{"formula": "cubic double perovskite strontium aluminum tantalate", "case": "uniaxial ε_[001] = +2.4%, ε_⊥ = 0", "xc": "PET-OMat-S (machine-learned potential)", "elastic strain energy [meV per atom]": 5.634, "uniaxial stress σ (positive in tension) [GPa]": 5.902}
{"formula": "rippite (NbKSi2O7)", "xc": "r2SCAN meta-GGA", "powder SHG coefficient [pm/V]": 3.67, "maximum SHG coefficient d for parallel pump and harmonic polarizations [pm/V]": 6.25, "Miller's delta [pm/V]": 0.455}
{"formula": "InGeSbSe glass (atomic ratio In:Ge:Sb:Se = 19:13:19:49)", "xc": "r2SCAN+rVV10", "remark": "a learned potential made the glass", "mass density (ρ) [g cm⁻³]": 5.38}
{"formula": "IrCo3Te8", "sg": "C2/m", "xc": "r2SCAN+rVV10", "orbital-resolved DOS at E_F for Co 3d (eV⁻¹ per Co atom)": 0.47, "orbital-resolved DOS at E_F for Ir 5d (eV⁻¹ per Ir atom)": 0.44, "orbital-resolved DOS at E_F for Te 5s (eV⁻¹ per Te atom)": 0.012, "orbital-resolved DOS at E_F for Te 5p (eV⁻¹ per Te atom)": 0.42}
{"formula": "cubic gallium monoarsenide", "case": "nearest-neighbor Si_Ga–Sn_Ga pair", "xc": "HSE06 hybrid DFT", "net spin moment at charge +2 [μB]": 0}
{"formula": "GaCr4Ta", "sg": "F-43m", "xc": "r2SCAN meta-GGA", "volume per atom [Å³/atom]": 13}
{"formula": "C11H13N2O2PS", "sg": "P-1", "xc": "r2SCAN+rVV10", "shortest C–H bond length [angstrom]": 1.08, "shortest C–O bond length [angstrom]": 1.23, "shortest C–C distance [angstrom]": 1.38, "shortest C–N bond length [angstrom]": 1.38, "shortest P–O bond length [angstrom]": 1.59, "shortest P–S bond length [angstrom]": 1.92}
{"formula": "PdNi4Zr", "sg": "F-43m", "xc": "r2SCAN meta-GGA", "ΔH_f [eV atom⁻¹]": -0.4}